Simulation summary

* La₂Ga₄O₉ (Pbam): HSE06 theoretical band gap 4.6 eV
* ZnAl₂SiAs₄ (P222₁): HSE06 theoretical band gap 1.8 eV